compound  symmetry  case  theory  cleavage energy E_cl [J/m2]
rhombohedral HfZrSnSe6  R3  ultrathin sheet, 1 layer thick  HSE06+D3  0.22